Calculated properties

According to r2SCAN+rVV10, RbCePdTe₃ in P2₁/m, #11 has a M_tot of 0.00 μB per formula unit.
According to LDA (VWN), Co₅Pt₂Cu in P3m1, #156 (remark: another spin order may be lower) has a magnetic moment of 8.75 μB per formula unit.
According to r²SCAN, MnV₂Te₃ in P-3m1, #164 has a magnetic moment of 0.00 μB per formula unit.
At the r²SCAN level, Ti₅Nb₅Ge₆ in Cm, #8 shows a net magnetic moment of 0.00 μB per formula unit.
According to r²SCAN, SrCu₄Sn₂ in I4/mcm, #140 has a net moment per formula unit of 0.00 μB.
At the r2SCANh level, Hg2SnSiP4 in I-4 shows a net magnetic moment of 0.00 μB/formula unit.
At the HSE level, Nb₂WMoO₈ in C2/m, #12 (remark: another spin order may be lower) shows a magnetic moment per formula unit of 1.49 μB.
According to r²SCAN, Ni4Rh3Zn in I4/mmm has a total spin moment of 5.55 μB/formula unit.
At the PBE+U level, CuZnGe₂O₆ in R3, #146 (remark: doubtful; another spin order may be lower) shows a total magnetic moment of 1.0 μB/formula unit.
According to r²SCAN, LaB₂N₃ in P-62m, #189 has a magnetic moment per formula unit of 0.00 μB.
At the r2SCAN+U+rVV10 level, Mn₃W₂Cl₁₂ in C2/m, #12 shows a magnetic moment of 15.00 μB/formula unit.
According to r²SCAN, Si₂C in I-42d, #122 has a net moment of 0.00 μB/formula unit.
At the HSE level, Cu₂FeTiS₄ in P-4m2, #115 shows a total magnetic moment per formula unit of 0.00 μB.
At the r²SCAN level, NaCl-type MnTe shows a total magnetic moment of 0.00 μB/formula unit.
According to HSE, Co₂PdNi in P-6m2, #187 (remark: another spin order may be lower) has a total spin moment of 5.13 μB per formula unit.
At the r2SCAN+rVV10 level, TlMnCrO₄ in P2₁/m, #11 (remark: the magnetic order is undecided) shows a M_tot of 3.00 μB per formula unit.
At the vdW-DF-cx level, L12 Ni₃Fe in Pm-3m, #221 shows a magnetic moment of 4.77 μB per formula unit.
According to r2SCAN+rVV10, Cs₂Ti₉Pb₅Bi₆ in R-3m, #166 (remark: the magnetic order is undecided) has a total spin moment of 2.13 μB per formula unit.
According to r²SCAN, LaGaOS₂ in Pbcm, #57 has a total magnetic moment of 0.00 μB per formula unit.
At the r2SCAN+rVV10 level, Cu₃In₃SiSe₈ in P-4, #81 shows a net magnetic moment per f.u. of 0.00 μ_B.
According to r²SCAN, Y2Fe17N3 in P63/mmc has a magnetic moment per formula unit of 43.91 μB.
At the r2SCAN+rVV10 level, Cs₄Cu₃(SeO₃)₄ in P-1, #2 (remark: the magnetic order is undecided) shows a total magnetic moment of 1.00 μB/formula unit.
At the r²SCAN level, Th₂RuSi₃ in Imm2, #44 shows a net magnetic moment of 0.00 μB/formula unit.
At the r²SCAN level, ScPtAl in P-62m, #189 shows a net magnetic moment per f.u. of 0.00 μ_B.